## LiLaS2 (space group Pmmn)
HSE results
atomic volume: 22.1 Å3/atom

## TiNbCN (space group P4/mmm)
r²SCAN results
wavenumber of the lowest-lying optical phonon at the Brillouin zone centre (negative if imaginary): 237.7 1/cm

## Y₂O₂(TeO₃) (space group P2₁)
GGA-PBE results
crystallographic density Dx: 5.32 g/cc
cohesive energy Ec: 5.93 eV per atom

## InS (space group P6₃/mmc)
LDA (VWN) results
hole conductivity effective mass (directional harmonic mean): 0.189 m_e